compound  space group  system  method  remark  result
BeN2Sr2  #12  -  r2SCAN meta-GGA  -  atomic volume 17 Å³/atom
AgAuF6Pt  #163  -  r2SCAN meta-GGA  -  n(F 2p) per atom summed over filled states 5.6; mean energy of the filled fluorine 2p states measured from the valence band edge -4.82 eV
LiCdBO3  P-6  -  HSE06 hybrid DFT  -  calculated maximum bandgap in the neighbourhood of the Fermi energy 3.880 eV; calculated energy of the lowest unoccupied state relative to the highest occupied state 3.880 eV
AgLa2Ni4P3  #115  neutral lanthanum antisite on the nickel site (site 1 of 3), 30 atoms per supercell  DFT (PBEsol)  -  DOS within ~0.4 eV of E_F 0.485 states/eV per atom
FeLiO4Si  #7  -  r²SCAN+U  -  formation energy per atom -2.4 eV per atom
As4Br2Cl4F7K3O  #1  -  HSE06, of the electrons alone, at long wavelengths  -  double refraction 0.202; optical refractive index 1.591
BiMg2O6Sb  #146  -  r2SCAN meta-GGA  -  formation energy per atom -2.1 eV per atom
Zr3In/ZnO (10-10) stack  -  -  r²SCAN with HSE06 band edges  this method failed its lab check  barrier height Φ_Bn -0.30 eV; barrier height Φ_Bp 2.80 eV
Sr2RhAu  Amm2  -  r2SCAN meta-GGA  -  ε_2^inter(0.5 eV) 40; ε_2^inter(0.75 eV) 36; ε_2^inter(1 eV) 26; ε_2^inter(1.25 eV) 20; ε_2^inter(1.5 eV) 19; ε_2^inter(2 eV) 17
Gd6NpO12  R-3  -  r2SCAN meta-GGA  -  local magnetic moment on Np 1.03 Bohr magnetons
AuInSe2  P-421m  -  r²SCAN+rVV10  -  principal component of the electric field gradient at the indium site -0.71 ×10²¹ V/m²; EFG asymmetry parameter η at the In site 0.00; magnitude of C_Q(In) 13.2 MHz; highest-frequency In NQR line 2.20 MHz; principal component of the electric field gradient at the selenium site 6.10 ×10²¹ V/m²; EFG asymmetry parameter η at the Se site 0.30
Ba3N6P2Sr  #164  -  HSE06 hybrid DFT  -  high-frequency dielectric constant 4.19; optical refractive index 2.05; double refraction 0.231; normal-incidence reflectivity from ε_∞ 0.118; electronic contribution to the polarizability 28.6 Å³ per formula unit